AlInAs2(100) [P-4m2] [zincblende (110)] deposited on CdSnP2(110) [I-42d] was studied in r2SCAN+rVV10 with dielectric-dependent hybrid r2SCAN band edges (remark: not checked against measurements), where its VBO (AlInAs2 − CdSnP2) equals 0.14 eV and its CBO (AlInAs2 − CdSnP2) equals 0.44 eV. Within HSE06, a magnesium–magnesium defect pair (MgHf–MgHf) in hafnium zirconate (space group Pc, #7) (atomically ordered alloy) (remark: the host may rearrange around Mg_Hf–Mg_Hf(0); the host may rearrange around Mg_Hf(+1); a lower state of Mg_Hf(+1) may be missing) is found to have a binding energy (Fermi level at the host's own trapped hole's level, positive means attraction) of 1.05 eV. InMgCa (space group P6_3/mmc, #194) was studied in r²SCAN, where its ε1 at 633 nm equals -9.5 and its imaginary part of the relative permittivity at 633 nm equals 16. Within r²SCAN, Y5NS4 (space group I4/mmm) is found to have a wavelength of the dip in R(λ) of 410 nm and a minimum reflectance of the dip of 7 %. IrEuGe3 (space group I4mm, #107) was studied in PBEsol, where its isotropic modulus of rigidity equals 46.6 GPa, its Young's modulus (isotropic average) equals 122 GPa, its polycrystalline Poisson's ratio ν equals 0.307, its elastic stiffness coefficient c11 equals 178 GPa, its elastic stiffness coefficient c12 equals 53.3 GPa and its elastic stiffness coefficient c13 equals 77.8 GPa. Within r2SCAN+rVV10, PuPbKCl6 (space group P4_2nm, #102) is found to have a magnitude of the Pu spin magnetic moment with spin-orbit coupling of 4.54 μB and a total spin magnetic moment with spin-orbit coupling of 4.85 μB per formula unit. Al2Ga2AgMg2 (space group C2/m, #12) was studied in r²SCAN, where its unsigned quadrupole coupling constant (QCC) of Al equals 4.71 MHz and its highest NQR transition frequency for Al equals 1.41 MHz. Within r2SCAN+rVV10, MgAsSe3 (space group R-3, #148) is found to have a B/G of 1.54, a vl of 3.41 km/s, a transverse sound velocity of 2.01 km/s, a Debye velocity of 2.22 km/s, a ΘD of 227 K and a minimum lattice thermal conductivity κ_min of 0.48 W/(m K). Within r2SCAN+rVV10, K4Ag3Cl10 (space group I4/mmm) is found to have a L* of 41, a CIE 1976 a* coordinate of 22, a CIELAB b* of 40 and a chroma (C*ab) of 46. Within r²SCAN, B2AsBi (space group R3m, #160) (-1% strain applied along the [11-20] axis) is found to have a V/N of 17.0 A^3/atom. Sc3Ru3GeP2 (space group P-62m) was studied in r²SCAN, where its shear modulus equals 98.7 GPa, its Young's modulus (Y) equals 250 GPa, its Poisson ratio equals 0.27, its density equals 6.87 g/cc, its inverse volume compressibility equals 179 GPa and its universal anisotropic index equals 0.03. A nitrogen–phosphorus defect pair (N_i–P_N) in wurtzite gallium(III) nitride was studied in HSE06 (remark: P_N–N_i(+5) has rearranged away from the named sites; P_N–N_i(+5) may not be converged; P_N–N_i(+3) has rearranged away from the named sites; the host may rearrange around P_N–N_i(+5)), where its (3+/5+) charge transition level above the VBM equals 0.28 eV and its (3+/5+) charge transition level below the CBM equals 2.91 eV. Within r²SCAN, AlCu (space group P6/mmm, #191) (remark: without LO-TO splitting) is found to have a highest-frequency Γ mode without LO–TO splitting of 357 1/cm. Sc2Ti2N3 (space group C2/m) was studied in r²SCAN, where its heat of formation equals -1.83 eV per atom. GaAuY (space group Pnma, #62) was studied in r²SCAN, where its interband part of Im ε(ω) at a photon energy of 0.5 eV equals 21, its interband part of Im ε(ω) at a photon energy of 0.75 eV equals 28, its interband part of Im ε(ω) at a photon energy of 1 eV equals 30, its interband part of Im ε(ω) at a photon energy of 1.25 eV equals 25, its interband part of Im ε(ω) at a photon energy of 1.5 eV equals 24 and its interband part of Im ε(ω) at a photon energy of 2 eV equals 15. CrPd4PtP (space group P4/mmm) was studied in r²SCAN, where its L* equals 82, its CIE 1976 a* coordinate equals -1, its CIELAB b* equals 4 and its chroma (C*ab) equals 4. Pd3RhTi4 (space group P4/mmm, #123) was studied in r²SCAN, where its shear modulus equals 62.5 GPa, its Young's modulus (Y) equals 167 GPa, its Poisson ratio equals 0.34, its density equals 8.33 g/cc, its inverse volume compressibility equals 173 GPa and its universal anisotropic index equals 0.76. Within HSE06, Nb2Mg4O9 (space group P-3c1, #165) is found to have a calculated band-gap energy of 4.99 eV. Within r²SCAN, the (010) surface of Bi2CaO4 (space group Fdd2, #43) (14.9 Å thick film) (remark: doubtful: it includes the strain energy of another functional's geometry) is found to have an E_surf of 0.51 J m-2. Within r²SCAN, G-phase Ni16Sc6Ge7 is found to have a density of 7.40 g/cc, an energy relative to competing phases of -24 meV atom⁻¹, an atomisation energy per atom of 4.94 eV per atom and a density of states at the Fermi level of 0.66 per eV per atom. Within GAM, Cd3MgSeTe3 (space group R3m, #160) is found to have a frequency of the lowest Γ-point optical mode (negative values denote imaginary frequencies) of 23.88 1/cm. TiGeTe4 (space group Cmc2_1, #36) was studied in r2SCAN+rVV10, where its in-plane effective electron mass m*e,∥ equals 0.54 m_0, its electron DOS mass mde equals 1.1 m_0, its electron effective density of states (Nc) at room temperature equals 2.9e+19 cm^-3, its energy of the next conduction band above the lowest one equals 0.00 eV, its effective hole mass equals 0.60 m_0 and its in-plane hole effective mass m*h,∥ equals 0.53 m_0. Within r²SCAN, the (113) surface of Ni4PdPt (space group Pmm2) is found to have an E_surf of 1.75 J m-2. NiCo2 (space group P-3m1, #164) was studied in PBEsol, where its 300 K current-weighted mean free path of conduction electrons equals 69 nm and its net majority-spin polarisation of the electric current equals 88 %. Within r²SCAN, CuCsC2 (space group P4/mmm, #123) (at the lattice parameters of RbCuC2) is found to have a mean high-frequency relative permittivity of 3.911 and a mean long-wavelength refractive index of 1.978. ScK2F5 (space group C2/m, #12) was studied in r²SCAN, where its calculated min. direct gap equals 7.48 eV. ZnGePAs (space group R3m, #160) was studied in OFR2, where its V/N equals 21.1 A^3/atom. Ir3Ge4 (space group C2/m, #12) was studied in r²SCAN, where its interband part of Im ε(ω) at a photon energy of 0.5 eV equals 23, its interband part of Im ε(ω) at a photon energy of 0.75 eV equals 18, its interband part of Im ε(ω) at a photon energy of 1 eV equals 15, its interband part of Im ε(ω) at a photon energy of 1.25 eV equals 11, its interband part of Im ε(ω) at a photon energy of 1.5 eV equals 10 and its interband part of Im ε(ω) at a photon energy of 2 eV equals 14. Cs2Rb2BeAsP (space group R3m) (+2.25% biaxial strain in the (0001) plane) was studied in PBEsol (remark: doubtful), where its εs equals 9.6. sulfuric anhydride (space group P2_1/c, #14) was studied in HSE06, where its calculated min. direct gap equals 7.59 eV and its calculated Eg (with SOC) equals 7.49 eV. Within r²SCAN, RhCoHfMg (space group P4mm, #99) is found to have an electric field gradient Vzz at Mg of -0.03 ×10²¹ V/m², an electric field gradient Vzz at Hf of 6.70 ×10²¹ V/m², a quadrupole asymmetry parameter for hafnium of 0.00, an unsigned quadrupole coupling constant (QCC) of Hf of 546 MHz, a highest NQR transition frequency for Hf of 117 MHz and an electric field gradient Vzz at Co of -1.26 ×10²¹ V/m². Within PBEsol, YZr2Rh (space group P4mm) is found to have an elastic stiffness coefficient c13 of 74.68 GPa, an elastic stiffness coefficient c33 of 102.5 GPa, an elastic stiffness coefficient c44 of 45.57 GPa, a polarization-averaged intraband plasma energy of 4.052 eV, a Drude ħω_p (ab-plane component) of 4.375 eV and a bulk resistivity × MFP, directional mean of 10.20 10⁻¹⁶ Ω m².